DFT results

NaAuO2 (C2/m) / DFT-r2SCAN / magnetization M 0.00 μB/atom